| compound | space group | functional | result |
|---|---|---|---|
| La₂Au₂Al₃ | C2/m, No. 12 | r2SCAN | field gradient Vzz (La) 9.46 ×10²¹ V/m²; field gradient's asymmetry (La) 0.89; quadrupole coupling size (La) 47.1 MHz; highest NQR line (La) 9.24 MHz |
| La₂Rh₂Sb | Immm, No. 71 | r2SCAN | field gradient Vzz (La) 8.50 ×10²¹ V/m²; field gradient's asymmetry (La) 0.01; quadrupole coupling size (La) 42.3 MHz; highest NQR line (La) 9.07 MHz; field gradient Vzz (Rh) 13.9 ×10²¹ V/m²; field gradient's asymmetry (Rh) 0.18 |
| Ba₂CdAsP | Cmc2₁, No. 36 | r²SCAN+rVV10 | field gradient Vzz (P) -5.42 ×10²¹ V/m²; field gradient's asymmetry (P) 0.75 |
| ErCuSn | P6₃/mmc, No. 194 | r2SCAN | field gradient Vzz (Cu) 3.55 ×10²¹ V/m²; field gradient's asymmetry (Cu) 0.00; quadrupole coupling size (Cu) 18.9 MHz; highest NQR line (Cu) 9.43 MHz; field gradient Vzz (Sn) 4.00 ×10²¹ V/m²; field gradient's asymmetry (Sn) 0.00 |
| VMoIr₆ | P6̄m2, No. 187 | r2SCAN | field gradient Vzz (V) -1.58 ×10²¹ V/m²; field gradient's asymmetry (V) 0.00; quadrupole coupling size (V) 1.99 MHz; highest NQR line (V) 0.426 MHz; field gradient Vzz (Mo) -2.74 ×10²¹ V/m²; field gradient's asymmetry (Mo) 0.00 |
| β-Tl₂UO₂(TeO₃)₂ | - | r²SCAN+rVV10 | field gradient Vzz (U) 69.8 ×10²¹ V/m²; field gradient's asymmetry (U) 0.05 |
| RbAgSe3 | C2/c | r²SCAN+rVV10 | field gradient Vzz (Rb) 2.28 ×10²¹ V/m²; field gradient's asymmetry (Rb) 0.10; quadrupole coupling size (Rb) 7.34 MHz; highest NQR line (Rb) 3.68 MHz; field gradient Vzz (Ag) -18.2 ×10²¹ V/m²; field gradient's asymmetry (Ag) 0.03 |
| ZrAu3Zn6 | P21/m | r2SCAN | field gradient Vzz (Zr) -4.87 ×10²¹ V/m²; field gradient's asymmetry (Zr) 0.28; quadrupole coupling size (Zr) 20.7 MHz; highest NQR line (Zr) 6.12 MHz |
| Nb₂NiS₅ | Cmcm, No. 63 | r²SCAN+rVV10 | field gradient Vzz (Ni) 3.23 ×10²¹ V/m²; field gradient's asymmetry (Ni) 0.69; quadrupole coupling size (Ni) 12.7 MHz; highest NQR line (Ni) 6.81 MHz; field gradient Vzz (Nb) 2.73 ×10²¹ V/m²; field gradient's asymmetry (Nb) 0.94 |
| CuIn₂Se₄ | I4̄, No. 82 | r²SCAN+rVV10 | field gradient Vzz (Cu) 0.85 ×10²¹ V/m²; field gradient's asymmetry (Cu) 0.00; quadrupole coupling size (Cu) 4.54 MHz; highest NQR line (Cu) 2.27 MHz; field gradient Vzz (Se) -15.4 ×10²¹ V/m²; field gradient's asymmetry (Se) 0.34 |
| YCuSnS₃ | Pnma, No. 62 | r2SCAN | field gradient Vzz (Sn) -6.00 ×10²¹ V/m²; field gradient's asymmetry (Sn) 0.83 |
| Ca₂Rh₂Si | C2/c, No. 15 | r2SCAN | field gradient Vzz (Ca) -3.99 ×10²¹ V/m²; field gradient's asymmetry (Ca) 0.99; quadrupole coupling size (Ca) 3.94 MHz; highest NQR line (Ca) 0.755 MHz; field gradient Vzz (Rh) -13.5 ×10²¹ V/m²; field gradient's asymmetry (Rh) 0.22 |
| NaAg₃F₄ | Pmmn, No. 59 | r2SCAN | field gradient Vzz (Na) -0.46 ×10²¹ V/m²; field gradient's asymmetry (Na) 0.78; quadrupole coupling size (Na) 1.16 MHz; highest NQR line (Na) 0.635 MHz |
| Sr₅MgGa₂ | I4/mcm, No. 140 | r2SCAN | field gradient Vzz (Mg) -0.83 ×10²¹ V/m²; field gradient's asymmetry (Mg) 0.00; quadrupole coupling size (Mg) 3.99 MHz; highest NQR line (Mg) 1.20 MHz; field gradient Vzz (Ga) -6.26 ×10²¹ V/m²; field gradient's asymmetry (Ga) 0.42 |
| V₄C₂SbAs | P6̄m2, No. 187 | r2SCAN | field gradient Vzz (As) -9.84 ×10²¹ V/m²; field gradient's asymmetry (As) 0.00; quadrupole coupling size (As) 74.0 MHz; highest NQR line (As) 37.0 MHz |
| YMgIn2 | P4/mmm | r2SCAN | field gradient Vzz (Y) -1.08 ×10²¹ V/m²; field gradient's asymmetry (Y) 0.00; field gradient Vzz (Mg) 0.70 ×10²¹ V/m²; field gradient's asymmetry (Mg) 0.00; quadrupole coupling size (Mg) 3.39 MHz; highest NQR line (Mg) 1.02 MHz |
| KTlAl₂Cl₈ | R3̄, No. 148 | r²SCAN+rVV10 | field gradient Vzz (K) 0.122 ×10²¹ V/m²; field gradient's asymmetry (K) 0.00; quadrupole coupling size (K) 0.178 MHz; highest NQR line (K) 0.089 MHz; field gradient Vzz (Tl) -6.37 ×10²¹ V/m²; field gradient's asymmetry (Tl) 0.00 |
| La₂Ir₄AgGe₃ | P4̄m2, No. 115 | r2SCAN | field gradient Vzz (La) 5.14 ×10²¹ V/m²; field gradient's asymmetry (La) 0.68; quadrupole coupling size (La) 25.6 MHz; highest NQR line (La) 5.22 MHz; field gradient's asymmetry (Ag) 0.00 |
| La₃NiAl₂O₉ | P3̄m1, No. 164 | r²SCAN+U | field gradient Vzz (Ni) 0.28 ×10²¹ V/m²; field gradient's asymmetry (Ni) 0.00; quadrupole coupling size (Ni) 1.12 MHz; highest NQR line (Ni) 0.558 MHz; field gradient Vzz (Al) -0.15 ×10²¹ V/m²; field gradient's asymmetry (Al) 0.00 |
| MgMnAu₄ | P4/mmm, No. 123 | r2SCAN | field gradient Vzz (Mg) 0.21 ×10²¹ V/m²; field gradient's asymmetry (Mg) 0.00; quadrupole coupling size (Mg) 0.995 MHz; highest NQR line (Mg) 0.298 MHz |
| LaMg4Zn | P-62m | r2SCAN | field gradient Vzz (La) -7.25 ×10²¹ V/m²; field gradient's asymmetry (La) 0.47; quadrupole coupling size (La) 36.1 MHz; highest NQR line (La) 7.56 MHz |
| Bi₄GeS₇ | P3̄m1, No. 164 | r²SCAN+rVV10 | field gradient Vzz (Ge) 0.26 ×10²¹ V/m²; field gradient's asymmetry (Ge) 0.00; quadrupole coupling size (Ge) 1.24 MHz; highest NQR line (Ge) 0.206 MHz |
| Sr₄NiGa₃ | Pmm2, No. 25 | r2SCAN | field gradient Vzz (Ni) 1.58 ×10²¹ V/m²; field gradient's asymmetry (Ni) 0.17; quadrupole coupling size (Ni) 6.20 MHz; highest NQR line (Ni) 3.12 MHz |
| BaAgScTe₂Se | Cmcm, No. 63 | r²SCAN+rVV10 | field gradient Vzz (Se) 2.69 ×10²¹ V/m²; field gradient's asymmetry (Se) 0.66 |